{"compound": "alpha-CoI2", "space_group": "P-3m1", "method": "MS2", "unit-cell volume (Z = 1) [Å³]": 97.11}
{"compound": "SnZnO2", "space_group": "P3m1", "method": "DFT (PBE)", "unit-cell volume [Å³]": 65.83, "number of formula units Z": 1}
{"compound": "CsMnVSe3", "space_group": "Cmcm", "method": "r2SCAN+rVV10", "unit-cell volume [Å³]": 628.3, "number of formula units Z": 4}
{"compound": "TlYSe2", "space_group": "P63/mmc", "method": "DFT (LDA)", "unit-cell volume (8 atoms) [Å³]": 217.3, "volume per atom [Å³]": 27.16}
{"compound": "L12 Fe3Ga", "method": "PET-OMat-S (machine-learned potential)", "unit-cell volume (4 atoms) [Å³]": 48.83, "volume per atom [Å³]": 12.21}
{"compound": "KLi2UBr6", "space_group": "C2/c", "method": "r2SCAN+U", "unit-cell volume (40 atoms) [Å³]": 1460, "volume per atom [Å³]": 36.49}
{"compound": "SiN", "space_group": "P-3m1", "method": "DFT (r2SCAN)", "unit-cell volume [Å³]": 50.36, "number of atoms in the cell": 4}
{"compound": "Tl2CoI4", "space_group": "P2_1/m", "method": "r2SCAN+U+rVV10", "unit-cell volume (14 atoms) [Å³]": 540.7}
{"compound": "HfTiGe", "space_group": "I4/mmm", "method": "DFT (r2SCAN)", "unit-cell volume (Z = 4) [Å³]": 211.5}
{"compound": "EuIr2B2", "space_group": "I4/mmm", "method": "DFT (PBE)", "unit-cell volume [Å³]": 155.1, "number of atoms in the cell": 10, "volume per atom [Å³]": 15.51}
{"compound": "HfPdAgZn", "space_group": "F-43m", "method": "rMS-RPBEl", "unit-cell volume (16 atoms) [Å³]": 266.0}
{"compound": "Co2Pt2PdNi", "space_group": "C2/m", "method": "DFT (PBE)", "unit-cell volume (12 atoms) [Å³]": 160.5}
{"compound": "delafossite CuTaN2", "space_group": "R-3m", "method": "PET-OMAD-S (machine-learned potential)", "unit-cell volume (hexagonal axes) [Å³]": 146.5, "number of atoms in the cell": 12}
{"compound": "BeTa3Ga", "space_group": "Cmmm", "method": "DFT (PBEsol)", "unit-cell volume (20 atoms) [Å³]": 300.4}
{"compound": "Mn5As", "space_group": "Cmmm", "method": "DFT (PBEsol)", "remark": "doubtful", "unit-cell volume (Z = 2) [Å³]": 134.0}
{"compound": "CoPd3", "space_group": "I4/mmm", "method": "MEAM (force field)", "unit-cell volume (8 atoms) [Å³]": 108.8}
{"compound": "K2PdP2", "space_group": "Cmcm", "method": "r2SCAN+rVV10", "unit-cell volume (Z = 4) [Å³]": 514.0}
{"compound": "ordered Cd0.5Zn0.5SiP2", "space_group": "I-4", "method": "DFT (r2SCAN)", "unit-cell volume [Å³]": 320.5, "number of atoms in the cell": 16}
{"compound": "SrMn3O4", "space_group": "P3_121", "method": "r2SCAN+U", "unit-cell volume [Å³]": 339.1, "number of formula units Z": 3}
{"compound": "BaPtSn3", "space_group": "I4mm", "method": "DFT (r2SCAN)", "unit-cell volume (Z = 2) [Å³]": 271.5}
{"compound": "Sr2La2O5", "space_group": "Cmcm", "method": "r2SCAN+rVV10", "unit-cell volume [Å³]": 622.4, "number of formula units Z": 4, "volume per atom [Å³]": 17.29}
{"compound": "TaN", "space_group": "P6_3/mmc", "method": "DFT (PBE)", "unit-cell volume (4 atoms) [Å³]": 43.14}
{"compound": "AgSn2", "space_group": "Fm-3m", "method": "DFT (PBE)", "unit-cell volume (Z = 4) [Å³]": 313.6, "volume per atom [Å³]": 26.13}
{"compound": "PtIn2", "space_group": "Fm-3m", "method": "PET-MAD-S 1.6 (machine-learned potential)", "unit-cell volume (Z = 4) [Å³]": 263.1}
{"compound": "InGa2Al3P6", "space_group": "Cm", "method": "PET-OMat-S (machine-learned potential)", "unit-cell volume [Å³]": 521.5, "number of formula units Z": 2, "volume per atom [Å³]": 21.73}
{"compound": "Al3BAs4", "space_group": "P-43m", "method": "r2SCAN+D4", "unit-cell volume [Å³]": 161.9, "number of atoms in the cell": 8}
{"compound": "Sr3IrCr2O9", "space_group": "C2/c", "method": "PBE+U", "unit-cell volume (Z = 4) [Å³]": 759.6}
{"compound": "AgCuBi2S2Te2", "space_group": "C2", "method": "DFT (PBEsol)", "unit-cell volume [Å³]": 460.3, "number of formula units Z": 2, "volume per atom [Å³]": 28.77}
{"compound": "GaBNSb", "space_group": "P3m1", "method": "PET-OMAD-S (machine-learned potential)", "unit-cell volume [Å³]": 59.47, "number of formula units Z": 1}
{"compound": "PtMoTe4", "space_group": "P-3m1", "method": "rev-vdW-DF2", "unit-cell volume (6 atoms) [Å³]": 153.4}
{"compound": "LiMgMn2Ni4", "space_group": "P4/mmm", "method": "DFT (r2SCAN)", "unit-cell volume (8 atoms) [Å³]": 96.80}
{"compound": "Eu2Co6Be9Si2", "space_group": "R-3m", "method": "DFT (PBE)", "unit-cell volume (hexagonal axes) [Å³]": 652.1, "number of atoms in the cell": 57}